{"compound": "Pd4Cu3Zn2", "space_group": "P-3m1", "method": "r2SCAN meta-GGA", "remark": "metallic, and in good metals electrons carry most of the heat", "bulk modulus divided by modulus of rigidity": 3.92, "longitudinal sound velocity [km s⁻¹]": 4.62, "transverse speed of sound [km s⁻¹]": 2.02, "mean sound velocity v_m [km s⁻¹]": 2.28, "T_Debye [K]": 286, "amorphous limit of the lattice thermal conductivity [W/m·K]": 0.85}
{"compound": "Cu3GeSe3S", "space_group": "Cm", "method": "r2SCAN meta-GGA", "remark": "metallic, and in good metals electrons carry most of the heat", "bulk modulus divided by modulus of rigidity": 2.71, "longitudinal sound velocity [km s⁻¹]": 4.54, "transverse speed of sound [km s⁻¹]": 2.26, "mean sound velocity v_m [km s⁻¹]": 2.53, "T_Debye [K]": 277, "amorphous limit of the lattice thermal conductivity [W/m·K]": 0.68}
{"compound": "Mg3Ga6Al", "space_group": "Immm", "method": "r2SCAN meta-GGA", "remark": "metallic, and in good metals electrons carry most of the heat", "bulk modulus divided by modulus of rigidity": 4.21, "longitudinal sound velocity [km s⁻¹]": 4.03, "transverse speed of sound [km s⁻¹]": 1.71, "mean sound velocity v_m [km s⁻¹]": 1.94, "T_Debye [K]": 218, "amorphous limit of the lattice thermal conductivity [W/m·K]": 0.59}
{"compound": "NbNiRh", "space_group": "No. 38", "method": "r2SCAN meta-GGA", "remark": "metallic, and in good metals electrons carry most of the heat", "bulk modulus divided by modulus of rigidity": 3.43, "longitudinal sound velocity [km s⁻¹]": 5.64, "transverse speed of sound [km s⁻¹]": 2.59, "mean sound velocity v_m [km s⁻¹]": 2.91, "T_Debye [K]": 360, "amorphous limit of the lattice thermal conductivity [W/m·K]": 1.0}
{"compound": "Pd₅Pt₅Zn₂", "space_group": "No. 12", "method": "r2SCAN meta-GGA", "remark": "metallic, and in good metals electrons carry most of the heat", "bulk modulus divided by modulus of rigidity": 3.56, "longitudinal sound velocity [km s⁻¹]": 4.34, "transverse speed of sound [km s⁻¹]": 1.96, "mean sound velocity v_m [km s⁻¹]": 2.21, "T_Debye [K]": 268, "amorphous limit of the lattice thermal conductivity [W/m·K]": 0.76}
{"compound": "BaSi₆N₈", "space_group": "No. 44", "method": "r2SCAN meta-GGA", "bulk modulus divided by modulus of rigidity": 1.49, "longitudinal sound velocity [km s⁻¹]": 9.17, "transverse speed of sound [km s⁻¹]": 5.45, "mean sound velocity v_m [km s⁻¹]": 6.04, "T_Debye [K]": 786, "amorphous limit of the lattice thermal conductivity [W/m·K]": 2.1}
{"compound": "Ba₂Ag₅Ga₃", "space_group": "No. 115", "method": "r2SCAN meta-GGA", "remark": "metallic, and in good metals electrons carry most of the heat", "bulk modulus divided by modulus of rigidity": 3.02, "longitudinal sound velocity [km s⁻¹]": 3.31, "transverse speed of sound [km s⁻¹]": 1.58, "mean sound velocity v_m [km s⁻¹]": 1.78, "T_Debye [K]": 185, "amorphous limit of the lattice thermal conductivity [W/m·K]": 0.44}
{"compound": "ScTiN", "space_group": "No. 62", "method": "r2SCAN meta-GGA", "remark": "metallic, and in good metals electrons carry most of the heat", "bulk modulus divided by modulus of rigidity": 2.72, "longitudinal sound velocity [km s⁻¹]": 6.82, "transverse speed of sound [km s⁻¹]": 3.38, "mean sound velocity v_m [km s⁻¹]": 3.80, "T_Debye [K]": 466, "amorphous limit of the lattice thermal conductivity [W/m·K]": 1.3}
{"compound": "2H-MoSe2", "space_group": "P63/mmc", "method": "r2SCAN+rVV10", "bulk modulus divided by modulus of rigidity": 1.44, "longitudinal sound velocity [km s⁻¹]": 3.77, "transverse speed of sound [km s⁻¹]": 2.26, "mean sound velocity v_m [km s⁻¹]": 2.50, "T_Debye [K]": 271, "amorphous limit of the lattice thermal conductivity [W/m·K]": 0.61}
{"compound": "PtSiS", "space_group": "No. 29", "method": "r2SCAN meta-GGA", "bulk modulus divided by modulus of rigidity": 1.72, "longitudinal sound velocity [km s⁻¹]": 5.66, "transverse speed of sound [km s⁻¹]": 3.24, "mean sound velocity v_m [km s⁻¹]": 3.60, "T_Debye [K]": 422, "amorphous limit of the lattice thermal conductivity [W/m·K]": 1.0}
{"compound": "BaSrMgTaO₆", "space_group": "No. 216", "method": "r2SCAN meta-GGA", "remark": "metallic, and in good metals electrons carry most of the heat", "bulk modulus divided by modulus of rigidity": 1.84, "longitudinal sound velocity [km s⁻¹]": 5.90, "transverse speed of sound [km s⁻¹]": 3.31, "mean sound velocity v_m [km s⁻¹]": 3.68, "T_Debye [K]": 462, "amorphous limit of the lattice thermal conductivity [W/m·K]": 1.2}
{"compound": "LiV2O5", "space_group": "Pnma", "method": "r2SCAN+U", "bulk modulus divided by modulus of rigidity": 2.06, "longitudinal sound velocity [km s⁻¹]": 6.00, "transverse speed of sound [km s⁻¹]": 3.26, "mean sound velocity v_m [km s⁻¹]": 3.64, "T_Debye [K]": 479, "amorphous limit of the lattice thermal conductivity [W/m·K]": 1.4}